Simulation summary

We ran r2SCAN on SmCuO₂ (R3̄m, rhombohedral) and found that its electron–LO-phonon coupling constant αe is 1.79, its polaronic binding energy of a conduction electron is 88 meV, its effective mass of the electron polaron is 0.92 m_0 and its ⟨ħω_LO⟩ is 48 meV.
When Pt₂CuAu (C2/m, monoclinic) is calculated with r2SCAN, the E_f is -0.09 eV per atom.
We ran r2SCAN on a dilute Cu dopant in Co₂Ta₉S₆ (P6̄2m, hexagonal) (remark: it replaces Co; with a chemical potential of -0.43 eV for the replaced atom) and found that its heat of solution with respect to the pure elemental solute is 0.20 eV.
We ran optB88-vdW on Ta₂Ge₃ (C2/m, monoclinic) and found that its electronic density of states near the Fermi level (within about 0.2 eV) is 0.300 states/eV per atom.
We ran r2SCAN on Eu₃B₂S₆ (C2/c, monoclinic) and found that its theoretical band-gap energy is 0.10 eV.
When trigonal GeO₂(101̄0) deposited on cubic Mg₂Sn(111) is calculated with r2SCAN+rVV10, the separation work is 2.72 J/m^2, the shortest interfacial contact distance is 1.85 Å and the interface dipole Δ is 3.74 eV.
When RbNbB₂O₆ (Pmn2₁, orthorhombic) is calculated with r2SCAN with spin–orbit coupling, the spin-orbit-induced spin splitting in the valence band is 0.00 meV, the conduction-band spin splitting Δc is 6 meV and the spin-splitting strength α in the conduction band is 0.09 eV Å.
When the (1 1 1̄) Mg₃PdO₂(BO₃)₂ surface (C2/m, monoclinic) (top layer O, then 2 O, from the bulk band edges) is calculated with HSE06, the surface EA is 4.66 eV.